Computed values

formula & symmetry & functional & formation energy from the elements [eV per atom] \\
\hline
As$_2$EuPt$_2$ & P4/nmm & r2SCAN & -0.88 \\